Computed values

| Formula | Theory | Remark | Valence offset (film less substrate) [eV] | Conduction offset (film less substrate) [eV] |
|---|---|---|---|---|
| tetragonal MgSiAs$_{2}$(001) deposited on cubic Ge(100), lattice match 2 | r2SCAN+rVV10 | this method missed its lab check | -0.93 | 0.14 |
| orthorhombic MgB$_{7}$(010) deposited on tetragonal InGaP$_{2}$(100) [zincblende (110)] | r2SCAN+rVV10 with HSE06 band edges | - | 0.76 | 1.13 |
| P-4m2 AlInP2(100) [zincblende (110)] on Pnma Ca3AsN(100) | r2SCAN+rVV10 with HSE06 band edges | - | 0.419 | 0.975 |
| cubic Gd$_{2}$O$_{3}$(110) deposited on vacancy-ordered double perovskite Cs$_{2}$ZrCl$_{6}$(110) | r2SCAN+rVV10 with HSE06 band edges | 4f levels left out | 1.91 | 2.38 |
| F-43m ZnTe(100) on I-42d ZnSnSb2(100), fit 3 | r2SCAN+rVV10 with HSE06 band edges | not checked against measurements | -0.53 | 1.15 |
| tetragonal BaWO$_{4}$(001) deposited on cubic NaCl(100) | r2SCAN+rVV10 with HSE06 band edges | - | -0.232 | -0.701 |
| cubic CuI(100) deposited on chalcopyrite CuInTe$_{2}$(001), lattice match 3 | HSE06 | not checked against measurements | -0.05 | 1.67 |
| rhombohedral Ga$_{2}$O$_{3}$(0001) deposited on β-TeO$_{3}$(0001) | r2SCAN+rVV10 with HSE06 band edges | - | 0.363 | 1.85 |